MgZnSe2 (P-4m2), interstitial Se
functional: HSE
remark: further charges may be stable
(2+/0) thermodynamic transition level above the valence band edge: 0.25 eV
(2+/0) thermodynamic transition level below the conduction band edge: 2.69 eV
(0/2-) thermodynamic transition level above the valence band edge: 2.92 eV
(0/2-) thermodynamic transition level below the conduction band edge: 0.02 eV

C$_7$H$_{14}$N$_2$O$_4$ (P$\bar{1}$, No. 2), Cl$_{\mathrm{O}}$ defect, 2i site at (0.37, 0.53, 0.31)
functional: HSE
(+/-) thermodynamic transition level above the valence band edge: 3.83 eV
(+/-) thermodynamic transition level below the conduction band edge: 2.16 eV

Cu2CdSnSe3S (Cm), Cd vacancy
functional: r²SCAN with HSE06 band edges
remark: further charges may be stable
(0/2-) thermodynamic transition level above the valence band edge: 0.23 eV
(0/2-) thermodynamic transition level below the conduction band edge: 0.50 eV

AgInW2O8 (P2/c), In on W's site
functional: HSE
remark: further charges may be stable
(-/2-) thermodynamic transition level above the valence band edge: 1.02 eV
(-/2-) thermodynamic transition level below the conduction band edge: 2.50 eV
(2-/3-) thermodynamic transition level above the valence band edge: 2.66 eV
(2-/3-) thermodynamic transition level below the conduction band edge: 0.86 eV

C-type Y$_2$O$_3$, N$_{\mathrm{O}}$–N$_{\mathrm{O}}$ pair
functional: r²SCAN
(3+/2+) thermodynamic transition level above the valence band edge: 0.81 eV
(2+/+) thermodynamic transition level above the valence band edge: 2.25 eV
(+/2-) thermodynamic transition level above the valence band edge: 2.43 eV

B1 MgO, Ga$_{\mathrm{Mg}}$–N$_{\mathrm{O}}$ pair
functional: PBE0
(2+/+) thermodynamic transition level above the valence band edge: 0.75 eV
(+/0) thermodynamic transition level above the valence band edge: 1.97 eV
(0/2-) thermodynamic transition level above the valence band edge: 6.72 eV

LuBi(BO$_3$)$_2$ (R$\bar{3}$, No. 148), Sn$_{\mathrm{Bi}}$ defect
functional: DD-RSH-CAM
(+/-) thermodynamic transition level above the valence band edge: 3.62 eV
(+/-) thermodynamic transition level below the conduction band edge: 2.88 eV

BaZr(BO$_3$)$_2$ (R$\bar{3}$, No. 148), Al$_{\mathrm{Zr}}$ defect
functional: r²SCAN with HSE06 band edges
remark: further charges may be stable
(0/-) thermodynamic transition level above the valence band edge: 1.58 eV
(0/-) thermodynamic transition level below the conduction band edge: 4.47 eV